Calculated properties

Crystal & Symmetry & Theory & Result \\
\hline
HfMg$_{4}$ & I4/mmm & DFT (r2SCAN) & N(E$_{F}$) including spin-orbit coupling 0.47 per eV per atom; binding energy per atom relative to free atoms (SOC included) 2.52 eV atom⁻¹ \\
Bi$_{3}$Pd$_{4}$Ba$_{2}$Li & P$\bar{4}$m2 & r2SCAN+rVV10 & N(E$_{F}$) including spin-orbit coupling 0.44 per eV per atom \\